Simulation summary

PBEsol+DMFT gives Co3Ni5 (P2/m) a Sommerfeld constant of 184.96 mJ/(mol K²). DFT (r2SCAN) gives CaPtSi3 (I4mm) a constant-volume heat capacity at 50 K of 25.0 J/(mol K), a constant-volume heat capacity at 100 K of 62.5 J/(mol K), a constant-volume heat capacity at 200 K of 100.0 J/(mol K), a constant-volume heat capacity at 298 K of 112.0 J/(mol K), a constant-volume heat capacity at 600 K of 121.5 J/(mol K) and a constant-volume heat capacity at 1000 K of 123.5 J/(mol K). PBEsol+DMFT predicts that CrB-type NbB (Cmcm) has a Sommerfeld constant of 1.300 mJ/(mol K²). Experiment gives it a Sommerfeld coefficient of 1.55 mJ/(mol K²). PBEsol+DMFT predicts that Ti5Ru (P63/mmc) has a Sommerfeld constant of 33.006 mJ/(mol K²). PBEsol+DMFT predicts that the Ti2Cu3Al(10-10) surface (P6_3/mmc) (8.5 Å film) has a Sommerfeld constant of 47.352 mJ/(mol K²). PBEsol+DMFT gives the (100) surface of TiAgIn (C2/m) (14.3 Å film) a Sommerfeld constant of 14.304 mJ/(mol K²). DFT (r2SCAN) predicts that Mg4In5Ga (P-1) has an E_hull of 40 meV/atom, a cohesive energy of the solid of 2.26 eV atom⁻¹, a N(EF) of 0.37 per eV per atom, an unrenormalized Sommerfeld coefficient γ0 of 8.6 mJ/(mol K²) and a density of 5.46 g/cc. DFT (r2SCAN) gives Eu2PdSi3 (P6/mmm) a phonon entropy Sph(50 K) of 22.8 J/(mol K), a phonon entropy Sph(100 K) of 70.8 J/(mol K), a phonon entropy Sph(200 K) of 146.4 J/(mol K), a phonon entropy Sph(298 K) of 199.2 J/(mol K), a phonon entropy Sph(600 K) of 298.8 J/(mol K) and a phonon entropy Sph(1000 K) of 374.4 J/(mol K).